crystal & symmetry & theory & remark & result \\
\hline
TlAg$_2$AlTe$_4$ & No. 82 & r²SCAN+rVV10 & - & unit-cell volume 517.8 Å³; number of atoms in the cell 16; volume per atom 32.36 Å³ \\
Co$_2$Cu$_2$Al & No. 166 & r2SCAN & - & conventional cell volume (hexagonal axes) 169.0 Å³; number of formula units Z 3 \\
Ca4GeTe5 & I4 & PET-OMAD-S (machine-learned potential) & - & volume of the conventional unit cell (Z = 2) 607.4 Å³ \\
LiK2Rb2F5 & C2/m & r²SCAN+SOC & - & unit-cell volume 364.3 Å³; number of atoms in the cell 20 \\
Ru$_4$Pd$_5$ & No. 139 & GAM & - & unit cell volume (18 atoms) 268.1 Å³; volume per atom 14.90 Å³ \\
PbHg$_3$Te$_4$ & No. 160 & PET-OMAD-S (machine-learned potential) & - & unit-cell volume (hexagonal axes, 24 atoms) 893.8 Å³; volume per atom 37.24 Å³ \\
Pt$_3$ZnGa$_2$ & No. 123 & HSE06 & - & cell volume V 87.92 Å³; number of formula units Z 1 \\
Hf$_2$SiN$_4$ & No. 227 & r2SCAN & - & conventional cell volume 645.1 Å³; number of atoms in the cell 56; volume per atom 11.52 Å³ \\
ZrFeOs$_2$B$_2$ & No. 65 & PBEsol & - & volume of the unit cell (Z = 2) 143.2 Å³; volume per atom 11.93 Å³ \\
Ta$_5$Mo$_4$ & No. 139 & PET-OMat-S (machine-learned potential) & - & unit cell volume 306.5 Å³; number of atoms in the cell 18 \\
β-AgI & No. 186 & optB86b-vdW & - & unit cell volume (4 atoms) 139.5 Å³ \\
Ga$_5$P$_2$As$_3$ & No. 160 & PET-OMAD-S (machine-learned potential) & - & unit-cell volume (hexagonal axes) 649.0 Å³; number of formula units Z 3; volume per atom 21.63 Å³ \\
La$_6$HfO$_{12}$ & No. 148 & r2SCAN & - & unit cell volume (hexagonal axes, 57 atoms) 929.1 Å³ \\
LiLaYC$_3$O$_9$F & No. 156 & SevenNet-l3i5 (machine-learned potential) & - & unit cell volume 183.4 Å³; number of formula units Z 1 \\
W$_3$Se$_2$S$_3$Te & No. 8 & GFN1-xTB (tight binding) & doubtful: it relaxed to a cell whose proportions differ from the given one's by over 8% & unit-cell volume (18 atoms) 322.3 Å³ \\
MgSO$_3$·5H$_2$O & No. 1 & r²SCAN+rVV10 & - & cell volume 173.2 Å³; number of atoms in the cell 20 \\
Ca$_2$ScAu$_2$ & No. 127 & r2SCAN & - & volume of the unit cell (10 atoms) 248.8 Å³; volume per atom 24.88 Å³ \\
Sr$_5$Pd$_2$Bi$_5$ & No. 12 & r²SCAN+rVV10 & - & conventional cell volume 757.7 Å³; number of formula units Z 2; volume per atom 31.57 Å³ \\
Cd$_3$Te$_2$Se & No. 9 & r²SCAN+rVV10 & - & cell volume V (Z = 4) 777.4 Å³ \\
BiSbSTe$_2$ & No. 160 & MACE-MPA-0+D3(BJ) (machine-learned potential) & - & volume of the unit cell (hexagonal axes, 15 atoms) 444.2 Å³ \\
LiFeCl$_3$ & No. 38 & r²SCAN+rVV10 & - & unit cell volume 788.0 Å³; number of formula units Z 8 \\
Li$_2$PdF$_3$Cl & No. 38 & HISS & - & conventional cell volume (Z = 2) 198.9 Å³ \\
SrHgF$_4$ & No. 63 & HSE06 & - & unit cell volume (24 atoms) 449.3 Å³; volume per atom 18.72 Å³ \\
Mn$_5$Ni & No. 38 & r2SCAN & - & unit-cell volume 124.5 Å³; number of formula units Z 2 \\